| formula | space group | case | theory | remark | result | measured |
|---|---|---|---|---|---|---|
| marcasite-type FeP<sub>2</sub> | Pnnm, #58 | S-for-P substitution, growth conditions most conducive to defect formation | r2SCAN with HSE06 band edges | further charges may be stable | energy of defect formation with the Fermi level at the gap centre 0.08 eV | - |
| Cr<sub>2</sub>Ti<sub>3</sub>Nb(PO<sub>4</sub>)<sub>6</sub> | P1, #1 | - | r2SCAN+U | - | Nb-site V<sub>zz</sub> -6.29 ×10²¹ V/m²; niobium electric field gradient (EFG) asymmetry parameter 0.75; Nb quadrupolar coupling magnitude 48.6 MHz; highest Nb NQR frequency 7.72 MHz | - |
| HfZrCo<sub>2</sub>Al<sub>8</sub>Sb<sub>4</sub> | I4/mmm, #139 | spin polarisation off | r2SCAN | - | crystal density 5.66 g cm⁻³; cohesion energy 3.81 eV per atom; Fermi-level density of states 0.691 per eV per atom | - |
| Bi2MoO6 | Pbca | - | r2SCAN | - | modulus of rigidity 59.2 GPa; Young's modulus (Y) 127 GPa; lateral contraction ratio ν 0.07; crystal density 8.41 g cm⁻³; K 48.1 GPa; A^U 1.1 | Bi2MoO6 (γ, Pca21): density 8.25 g/cm³ (X-ray density, X-ray diffraction) |
| Sc<sub>3</sub>Pd<sub>4</sub>Ag | R-3m, #166 | - | r2SCAN | - | incompressibility 124 GPa | - |
| Fe5Sn | P-3m1 | - | r2SCAN | - | net magnetization 2.18 Bohr magnetons per atom | - |
| LiBa<sub>2</sub>CuP<sub>2</sub> | P-6m2, #187 | - | HSE06 | - | calculated smallest valence-to-conduction band separation at the same k-point 1.19 eV; calculated fundamental gap including spin–orbit effects 0.98 eV | - |
| Ag<sub>4</sub>Zn<sub>2</sub>Sn | I4/mmm, #139 | - | r2SCAN | - | Ag-site V<sub>zz</sub> -4.01 ×10²¹ V/m²; silver electric field gradient (EFG) asymmetry parameter 0.74; Zn-site V<sub>zz</sub> -3.69 ×10²¹ V/m²; zinc electric field gradient (EFG) asymmetry parameter 0.00; Zn quadrupolar coupling magnitude 10.9 MHz; highest Zn NQR frequency 3.27 MHz | - |